Pd13Pt2 (P-1); r2SCAN meta-GGA; mean Bader effective charge QB of Pd 0.03 e; mean Bader effective charge QB of Pt -0.19 e
LiIn2PaTe4 (P2/m); r²SCAN+rVV10; mean Bader effective charge QB of Li 0.90 e; mean Bader effective charge QB of In 0.56 e; mean Bader effective charge QB of Pa 1.83 e; mean Bader effective charge QB of Te -0.96 e